La2Ni4AgP3 (lanthanum nickel silver phosphide) (No. 115); r²SCAN; σ_abs/V for a small spherical nanoparticle in water at λ = 400–700 nm 16 μm²/μm³; σ_abs/V for a small spherical nanoparticle in water at λ = 700–1350 nm 6.8 μm²/μm³
La2GeAs (Cmcm), (101) surface; r²SCAN; work function φ 3.08 eV
Zr-Sn compound Zr2Sn (No. 139); rSCAN (remark: doubtful: it includes the strain energy of another functional's geometry); formation energy per atom -0.47 eV per atom
Ga2SnSe4 (gallium tin selenide) (No. 66); HSE06; calculated direct gap E_g^dir 2.11 eV; calculated SOC-corrected band gap 1.99 eV; calculated minimum vertical band gap in the presence of SOC 2.07 eV